First-principles data

LuRhPtSi [Cmcm]
functional: r²SCAN
unit cell volume: 279.4 Å³
number of atoms in the cell: 16

CsLiZnS2 [I-4m2]
functional: r²SCAN
unit cell volume (10 atoms): 231.4 Å³

SiS2 [P21/c]
functional: PET-MAD-S 1.6+D3(BJ) (machine-learned potential)
cell volume V (12 atoms): 273.8 Å³

SrAl₃Ge [I4mm]
functional: r²SCAN
unit-cell volume: 217.1 Å³
number of formula units Z: 2
volume per atom: 21.71 Å³